Li6CuB4O10 (P-1, #2) was studied in r2SCAN meta-GGA, where its vibrational entropy (50 K) equals 13 J/(mol K), its vibrational entropy (100 K) equals 59 J/(mol K), its vibrational entropy (200 K) equals 176 J/(mol K), its vibrational entropy (298 K) equals 290 J/(mol K), its vibrational entropy (600 K) equals 561 J/(mol K) and its vibrational entropy (1000 K) equals 800 J/(mol K). Within r2SCAN meta-GGA, beta-uranium disilicide (USi2) (P6/mmm, #191) is found to have an energy above hull of 0.0 meV/atom, a cohesive energy of 5.36 eV/atom, a states at Fermi level of 0.69 per eV per atom, an unenhanced Sommerfeld coefficient of 4.89 mJ/(mol K²), a density of 8.77 g/cm³ and a formation energy with spin-orbit coupling of -0.444 eV/atom. Experiment gives it a density of 9.25 g/cm³ (β, hexagonal, theoretical density). Experiment gives USi2 (phase not stated) a formation enthalpy of -0.448 eV/atom (298 K). Within DFT (PBEsol), SnGe2SiO8 (Immm) is found to have a mean electronic relative permittivity of 4.211, a mean linear thermal expansion coefficient at 300 K of 6.222 10⁻⁶/K, a mean Grüneisen parameter at 300 K of 1.360, a heat capacity at constant pressure at 300 K of 207.8 J/(mol K), an entropy at 298.15 K of 171.1 J/(mol K) and a long-wavelength refractive index (mean over directions) of 2.052. Within r2SCAN meta-GGA, Y2In3Al3 (Pmmm, #47) is found to have an energy above hull of 61 meV/atom, a cohesive energy of 3.71 eV/atom, a states at Fermi level of 0.38 per eV per atom, an unenhanced Sommerfeld coefficient of 7.20 mJ/(mol K²) and a density of 5.75 g/cm³. Within r2SCAN meta-GGA, BaMo2O5(SeO3)2 (Cmc2_1, #36) is found to have a vibrational entropy (50 K) of 42 J/(mol K), a vibrational entropy (100 K) of 118 J/(mol K), a vibrational entropy (200 K) of 254 J/(mol K), a vibrational entropy (298 K) of 363 J/(mol K), a vibrational entropy (600 K) of 598 J/(mol K) and a vibrational entropy (1000 K) of 790 J/(mol K). ScHf2Zn2 (Cmcm, #63) was studied in r2SCAN meta-GGA, where its energy above hull equals 60 meV/atom, its cohesive energy equals 4.16 eV/atom, its states at Fermi level equals 0.56 per eV per atom, its unenhanced Sommerfeld coefficient equals 6.65 mJ/(mol K²), its density equals 9.35 g/cm³ and its formation energy with spin-orbit coupling equals -0.225 eV/atom. NiCu4Zn5 (P4/mmm) was studied in r2SCAN meta-GGA, where its energy above hull equals 6 meV/atom, its cohesive energy equals 2.89 eV/atom, its states at Fermi level equals 0.31 per eV per atom, its unenhanced Sommerfeld coefficient equals 7.4 mJ/(mol K²) and its density equals 8.66 g/cm³. titanium monoxide (TiO) (I4/mmm, #139) was studied in harmonic phonons (r2SCAN+U, with PBEsol+U's Born charges), where its harmonic heat capacity at 298 K by r2SCAN+U equals 40.6 J/(mol K) and its harmonic heat capacity per volume at 298 K by r2SCAN+U equals 3.17 MJ/(m³·K). Experiment gives TiO (phase not stated) a heat capacity of 39.9 J/(mol K) (298 K). Within r2SCAN meta-GGA, InAs3 (R-3m, #166) is found to have an energy above hull of 74 meV/atom, a cohesive energy of 2.87 eV/atom, a states at Fermi level of 0.20 per eV per atom, an unenhanced Sommerfeld coefficient of 1.84 mJ/(mol K²) and a density of 6.00 g/cm³. Within r2SCAN meta-GGA, LaScSi3 (Cmcm, #63) is found to have an energy above hull of 53 meV/atom, a cohesive energy of 5.11 eV/atom, a states at Fermi level of 0.40 per eV per atom, an unenhanced Sommerfeld coefficient of 4.75 mJ/(mol K²) and a density of 4.40 g/cm³. Within r2SCAN meta-GGA, Cu2ScAlO4 (P-3m1, #164) is found to have an isochoric heat capacity (50 K) of 27.2 J/(mol K), an isochoric heat capacity (100 K) of 60.0 J/(mol K), an isochoric heat capacity (200 K) of 117.6 J/(mol K), an isochoric heat capacity (298 K) of 150.4 J/(mol K), an isochoric heat capacity (600 K) of 184.0 J/(mol K) and an isochoric heat capacity (1000 K) of 193.6 J/(mol K). Within r2SCAN meta-GGA, La3FeSn3 (C2/m, #12) is found to have an energy above hull of 105 meV/atom, a cohesive energy of 4.43 eV/atom, a states at Fermi level of 0.47 per eV per atom, an unenhanced Sommerfeld coefficient of 7.70 mJ/(mol K²), a density of 6.75 g/cm³ and a formation energy with spin-orbit coupling of -0.687 eV/atom.